First-principles data

monoclinic Nb10C7 (niobium carbide) in No. 12, (010)-oriented surface, 15.5 Å slab
functional: DFT-PBEsol
mean density of states in a window of roughly ±0.2 eV centred on E_F: 0.577 states/eV per atom

hexagonal Mg2ZrZn6 intermetallic in No. 191
functional: r2SCAN+D3(BJ)-ATM
mean density of states in a window of roughly ±0.2 eV centred on E_F: 0.419 states/eV per atom

tetragonal Sr2NbO4 (strontium niobium oxide) in No. 139, +2% [110] uniaxial strain
functional: DFT-r2SCAN
mean density of states in a window of roughly ±0.2 eV centred on E_F: 0.423 states/eV per atom
energy difference ΔE with respect to the unstrained lattice: 2.393 meV/atom
uniaxial tensile stress (negative in compression): 2.620 GPa

Cu3Au-type Ni3Sn, +1.2% [001] uniaxial strain
functional: DFT (LDA)
remark: doubtful: the average over energy may be far from the value at the Fermi level itself, and can even change the other way
mean density of states in a window of roughly ±0.2 eV centred on E_F: 0.705 states/eV per atom

tetragonal Sc3Cu2Zn intermetallic in No. 123
functional: r2SCAN+SOC
mean density of states in a window of roughly ±0.2 eV centred on E_F: 0.626 states/eV per atom

RhPb2 in Fm-3m
functional: DFT-r2SCAN
mean density of states in a window of roughly ±0.2 eV centred on E_F: 0.487 states/eV per atom
average v_F: 7.678 10⁵ m/s
shear modulus (VRH average): 23.89 GPa
VRH-averaged elastic modulus E: 65.53 GPa
elastic stiffness coefficient c11: 130.5 GPa
elastic stiffness coefficient c12: 62.46 GPa

CuGeOS in P4/nmm
functional: vdW-DF3-opt2
mean density of states in a window of roughly ±0.2 eV centred on E_F: 0.351 states/eV per atom

tetragonal Ru2IrSi3 (ruthenium iridium silicide) in No. 123, (101)-oriented surface, 5.6 Å slab
functional: mBEEF
remark: doubtful
mean density of states in a window of roughly ±0.2 eV centred on E_F: 0.351 states/eV per atom

Sr3AgIn intermetallic, (001) surface slab, ~11 Å thick ({110} of the parent tetragonal lattice), outermost In replaced by Ga
functional: vdW-DF-C09
remark: doubtful
mean density of states in a window of roughly ±0.2 eV centred on E_F: 0.925 states/eV per atom

Ga3AlN2As2 in Pm
functional: DFT-PBEsol
mean density of states in a window of roughly ±0.2 eV centred on E_F: 0.052 states/eV per atom

Ta5Re3 in P4/mmm
functional: DFT-r2SCAN
mean density of states in a window of roughly ±0.2 eV centred on E_F: 0.288 states/eV per atom

Ti3Co2Cu in P-3m1, (10-10) surface, 14.5 Å film
functional: DFT (LDA)
mean density of states in a window of roughly ±0.2 eV centred on E_F: 1.117 states/eV per atom
maximum local spin moment: 0.000 μB

YPd5S in P4/mmm
functional: DFT-PBEsol
mean density of states in a window of roughly ±0.2 eV centred on E_F: 0.459 states/eV per atom

HfSn2 in I4/mmm, on the lattice of NbSn2
functional: DFT-PBEsol
mean density of states in a window of roughly ±0.2 eV centred on E_F: 0.802 states/eV per atom
average v_F: 5.235 10⁵ m/s
Drude ħω_p (rms average over x, y and z): 6.059 eV
ω_p (basal plane): 6.111 eV
free-carrier plasma energy in the c direction: 5.953 eV
orientation-averaged ρλ product: 8.982 10⁻¹⁶ Ω m²

rhombohedral CdRhH6 (cadmium rhodium hydride) in No. 148
functional: DFT-HSE06
mean density of states in a window of roughly ±0.2 eV centred on E_F: 0.075 states/eV per atom

rhombohedral FeCo2Ni2 intermetallic in No. 160
functional: DFT (LDA)
mean density of states in a window of roughly ±0.2 eV centred on E_F: 1.206 states/eV per atom
spin polarization near the Fermi level: -63.99 %
maximum local spin moment: 2.363 μB

Y3PdNiCuSi3 in P-6, -1.2% biaxial strain in the (0001) plane
functional: r2SCAN+rVV10
mean density of states in a window of roughly ±0.2 eV centred on E_F: 0.297 states/eV per atom
energy difference ΔE with respect to the unstrained lattice: 2.359 meV/atom
⟨σ_∥⟩ (tension positive): -1.908 GPa

orthorhombic Ta3Cr intermetallic in No. 71
functional: HISS
mean density of states in a window of roughly ±0.2 eV centred on E_F: 0.624 states/eV per atom
average v_F: 5.181 10⁵ m/s

Ta5W2 in I4/mmm
functional: DFT-r2SCAN
mean density of states in a window of roughly ±0.2 eV centred on E_F: 0.914 states/eV per atom

CdScPdNi in F-43m
functional: r2SCAN-L
mean density of states in a window of roughly ±0.2 eV centred on E_F: 0.654 states/eV per atom
average v_F: 5.302 10⁵ m/s

monoclinic Sc5Ni intermetallic in No. 12, under an applied pressure of 4 GPa
functional: DFT-r2SCAN
mean density of states in a window of roughly ±0.2 eV centred on E_F: 1.186 states/eV per atom

Li3Ru in P63/mmc, on the lattice of Mg3Ru
functional: SOGGA
mean density of states in a window of roughly ±0.2 eV centred on E_F: 1.056 states/eV per atom
spin polarization near the Fermi level: -71.18 %
maximum local spin moment: 1.281 μB

tetragonal AgAlGe2La in No. 119
functional: DFT-r2SCAN
mean density of states in a window of roughly ±0.2 eV centred on E_F: 0.346 states/eV per atom

Nb3Ta2W3 in Immm
functional: r2SCAN+SOC
mean density of states in a window of roughly ±0.2 eV centred on E_F: 0.830 states/eV per atom

monoclinic Hf2S2Se4V in No. 5, lattice parameters set to SnHf2S2Se4 values
functional: rVV10
mean density of states in a window of roughly ±0.2 eV centred on E_F: 0.486 states/eV per atom
spin polarization near the Fermi level: 85.39 %
maximum local spin moment: 1.329 μB

Nb2Ta in C2/m, +0.5% uniaxial strain along [100]
functional: DFT-r2SCAN
mean density of states in a window of roughly ±0.2 eV centred on E_F: 1.394 states/eV per atom
average v_F: 4.794 10⁵ m/s

orthorhombic Y2RhSi (yttrium rhodium silicide) in No. 38
functional: rev-vdW-DF2
mean density of states in a window of roughly ±0.2 eV centred on E_F: 0.707 states/eV per atom
average v_F: 3.053 10⁵ m/s

TiRuAl3 in P3m1
functional: DFT-PBEsol
mean density of states in a window of roughly ±0.2 eV centred on E_F: 0.453 states/eV per atom

trigonal CMo3N2Ti3 in No. 157, lattice parameters set to Zr3Ti3CN2 values
functional: DFT-PBEsol
mean density of states in a window of roughly ±0.2 eV centred on E_F: 0.420 states/eV per atom

SrNiSn3 in I4mm
functional: DFT-PBEsol
mean density of states in a window of roughly ±0.2 eV centred on E_F: 0.339 states/eV per atom
Drude ħω_p (rms average over x, y and z): 4.293 eV
ω_p (basal plane): 4.538 eV
free-carrier plasma energy in the c direction: 3.756 eV
orientation-averaged ρλ product: 19.14 10⁻¹⁶ Ω m²
ρ_0λ within the basal plane: 17.57 10⁻¹⁶ Ω m²

hexagonal HfMoSe2Te2 in No. 187, lattice parameters set to TiMoSe2Te2 values
functional: DFT-HSE06
mean density of states in a window of roughly ±0.2 eV centred on E_F: 0.333 states/eV per atom

Mg2ScWS3O3 in P1
functional: DFT-PBEsol
remark: doubtful: a missing or small moment may come from starting with too little spin, or none
mean density of states in a window of roughly ±0.2 eV centred on E_F: 0.318 states/eV per atom